DFT results

α-CaF$_2$
functional: DFT-PBEsol
polycrystalline Poisson's ratio ν (Hill average): 0.292
speed of sound (longitudinal, polycrystalline): 6.652 km s⁻¹
transverse elastic wave velocity in the polycrystal: 3.603 km s⁻¹
elastic-constant Debye temperature T$_D$: 505.0 K
experiment: Poisson's ratio = 0.29 (cubic, polycrystal, 293 K), longitudinal speed of sound = 6.679 km/s (295.5 K, Hill average of single-crystal constants), transverse speed of sound = 3.67 km/s (295.5 K, Hill average of single-crystal constants), Debye temperature = 474 K (representative value)

AuCu3-type MgPd$_3$
functional: DFT-PBEsol
polycrystalline Poisson's ratio ν (Hill average): 0.357
speed of sound (longitudinal, polycrystalline): 4.749 km s⁻¹
transverse elastic wave velocity in the polycrystal: 2.239 km s⁻¹
elastic-constant Debye temperature T$_D$: 304.9 K

cubic MgAgAs (F$\bar{4}$3m)
functional: DFT-PBEsol
polycrystalline Poisson's ratio ν (Hill average): 0.418

A15 W$_3$Si
functional: DFT-PBEsol
polycrystalline Poisson's ratio ν (Hill average): 0.285
speed of sound (longitudinal, polycrystalline): 5.527 km s⁻¹
transverse elastic wave velocity in the polycrystal: 3.029 km s⁻¹
elastic-constant Debye temperature T$_D$: 410.0 K

cubic Ta$_3$InC (Pm$\bar{3}$m)
functional: DFT (LDA)
polycrystalline Poisson's ratio ν (Hill average): 0.455
speed of sound (longitudinal, polycrystalline): 4.198 km s⁻¹
transverse elastic wave velocity in the polycrystal: 1.208 km s⁻¹
elastic-constant Debye temperature T$_D$: 164.2 K

zinc-blende GaP (F-43m)
functional: DFT-PBEsol
polycrystalline Poisson's ratio ν (Hill average): 0.240
speed of sound (longitudinal, polycrystalline): 6.114 km s⁻¹
transverse elastic wave velocity in the polycrystal: 3.574 km s⁻¹
elastic-constant Debye temperature T$_D$: 434.1 K
experiment: Poisson's ratio = 0.305 (298 K), longitudinal speed of sound = 6.32 km/s (298 K), transverse speed of sound = 3.75 km/s, Debye temperature = 446 K (sphalerite)

cubic NiSe$_2$ (Pa$\bar{3}$)
functional: DFT-PBEsol
polycrystalline Poisson's ratio ν (Hill average): 0.310
speed of sound (longitudinal, polycrystalline): 4.917 km s⁻¹
transverse elastic wave velocity in the polycrystal: 2.579 km s⁻¹
elastic-constant Debye temperature T$_D$: 337.1 K
experiment: Debye temperature = 297 K (calorimetric, low-temperature limit)

cubic Ca$_3$PCl$_3$
functional: DFT-PBEsol
polycrystalline Poisson's ratio ν (Hill average): 0.230
speed of sound (longitudinal, polycrystalline): 5.845 km s⁻¹
transverse elastic wave velocity in the polycrystal: 3.463 km s⁻¹
elastic-constant Debye temperature T$_D$: 388.3 K

Rb2NaInF6 (Fm-3m), on the lattice of Cs2NaInF6
functional: DFT-PBEsol
polycrystalline Poisson's ratio ν (Hill average): 0.245
speed of sound (longitudinal, polycrystalline): 3.547 km s⁻¹
transverse elastic wave velocity in the polycrystal: 2.061 km s⁻¹
elastic-constant Debye temperature T$_D$: 262.5 K

Na2O (Fm-3m)
functional: DFT (LDA)
polycrystalline Poisson's ratio ν (Hill average): 0.240
speed of sound (longitudinal, polycrystalline): 6.401 km s⁻¹
transverse elastic wave velocity in the polycrystal: 3.744 km s⁻¹
elastic-constant Debye temperature T$_D$: 521.8 K

NaCl-type BaSe
functional: DFT-PBEsol
polycrystalline Poisson's ratio ν (Hill average): 0.262
speed of sound (longitudinal, polycrystalline): 3.720 km s⁻¹
transverse elastic wave velocity in the polycrystal: 2.111 km s⁻¹
elastic-constant Debye temperature T$_D$: 213.4 K

KI (Fm-3m)
functional: DFT-PBEsol
polycrystalline Poisson's ratio ν (Hill average): 0.285
speed of sound (longitudinal, polycrystalline): 2.524 km s⁻¹
transverse elastic wave velocity in the polycrystal: 1.384 km s⁻¹
elastic-constant Debye temperature T$_D$: 131.0 K
experiment: Poisson's ratio = 0.29 (NaCl structure, polycrystal, 298 K, Voigt-Reuss-Hill average of single-crystal constants, from single-crystal elastic constants), longitudinal speed of sound = 2.496 km/s (NaCl structure, polycrystal, derived from elastic constants and density, VRH average), transverse speed of sound = 1.375 km/s (rock salt, single crystal, 300 K, Hill average of single-crystal constants, ultrasonic pulse), Debye temperature = 130.8 K (NaCl structure, from elastic constants, near 0 K)

cubic Mg$_2$Ge
functional: DFT-PBE
polycrystalline Poisson's ratio ν (Hill average): 0.168
speed of sound (longitudinal, polycrystalline): 5.934 km s⁻¹
transverse elastic wave velocity in the polycrystal: 3.749 km s⁻¹
elastic-constant Debye temperature T$_D$: 438.4 K
experiment: Debye temperature = 363 K

zinc-blende AlAs
functional: DFT (LDA)
polycrystalline Poisson's ratio ν (Hill average): 0.271
empirical Vickers hardness estimate: 6.155 GPa
speed of sound (longitudinal, polycrystalline): 5.870 km s⁻¹
transverse elastic wave velocity in the polycrystal: 3.291 km s⁻¹
elastic-constant Debye temperature T$_D$: 386.4 K
experiment: Poisson's ratio = 0.27, Vickers hardness = 5 GPa (zincblende), longitudinal speed of sound = 5.7 km/s (approximate, derived from GaAs/AlAs superlattice line frequencies with elastic model, along growth axis, Raman folded acoustic phonons), Debye temperature = 417 K (sphalerite)

antifluorite Rb$_2$Te (Fm$\bar{3}$m)
functional: DFT-PBEsol
polycrystalline Poisson's ratio ν (Hill average): 0.306
speed of sound (longitudinal, polycrystalline): 2.481 km s⁻¹
transverse elastic wave velocity in the polycrystal: 1.312 km s⁻¹
elastic-constant Debye temperature T$_D$: 118.5 K